DFT results

iridium triantimonide (Im-3) by PET-MAD-S 1.6 (machine-learned potential) -> unit-cell volume (32 atoms) 809.6 Å³, volume per atom 25.30 Å³
Cd3ZnS4 (Pmn21) by HSE -> volume of the conventional unit cell 383.8 Å³, number of atoms in the cell 16, volume per atom 23.99 Å³
fergusonite lanthanum niobate (C2/c) by B3LYP -> unit-cell volume 350.2 Å³, number of formula units Z 4
CrSn2Se4 (Pbam) by r²SCAN -> unit cell volume 358.5 Å³, number of formula units Z 2
CsF2 (I4/mmm) by DFT-LDA -> conventional cell volume 114.1 Å³, number of atoms in the cell 6
Hf6CoSb2 (P-62m) by r²SCAN -> volume of the conventional unit cell 183.6 Å³, number of formula units Z 1
NbCu2P2 (P-3m1) by r²SCAN -> unit cell volume 72.80 Å³, number of formula units Z 1
BaMg2Cu2 (I4/mmm) by r2SCAN+SOC -> unit-cell volume (Z = 2) 235.8 Å³
Tl3CrSb3S8 (R-3m) by r2SCAN+rVV10 -> unit cell volume (hexagonal axes) 1134 Å³, number of atoms in the cell 45
GeSi2O6 (C2) by PET-OMAD-S+D3(BJ) (machine-learned potential) -> unit cell volume (Z = 2) 226.4 Å³
MgPb3TeS2Se (P1) by HSE -> unit cell volume (16 atoms) 443.9 Å³
NbCoSi (P-62m) by AM05 -> cell volume 117.4 Å³, number of formula units Z 3
Al5N3PAs (Imm2) by PET-MAD-S 1.6 (machine-learned potential) -> cell volume V 282.2 Å³, number of formula units Z 2
gamma-antimony trioxide by HSE06+D3 -> volume of the conventional unit cell 620.4 Å³, number of formula units Z 8
ZrTi5N6 (C2/m) by PET-OMat-S (machine-learned potential) -> cell volume V (24 atoms) 242.1 Å³
Zr3TiO8 (I-42m) by PET-OMAD-S (machine-learned potential) -> unit cell volume 261.3 Å³, number of atoms in the cell 24
CoPt5 (Amm2) by PET-OMat-S (machine-learned potential) -> volume of the unit cell 180.9 Å³, number of formula units Z 2
GaAlP2 (P3m1) by PET-OMAD-S+D3(BJ) (machine-learned potential) -> cell volume 79.04 Å³, number of formula units Z 1
C3Ge3Si2 (Pmm2) by GFN1-xTB (tight binding) -> cell volume (8 atoms) 122.7 Å³
Na2SnICl3 (Amm2) by GGA-PBEsol -> cell volume 398.5 Å³, number of atoms in the cell 14
TaHf3C4 (Pm-3m) by GGA-PBEsol -> cell volume V (8 atoms) 94.72 Å³
Pb3ZnSe2Te2 (R3m) by GGA-PBEsol -> unit-cell volume (hexagonal axes) 677.3 Å³, number of formula units Z 3
BaPr2Ti3O10 (Cmcm) by r²SCAN -> cell volume 846.1 Å³, number of atoms in the cell 64
K4Cr2O5 (C2/c) by PBE+U -> unit cell volume 845.2 Å³, number of atoms in the cell 44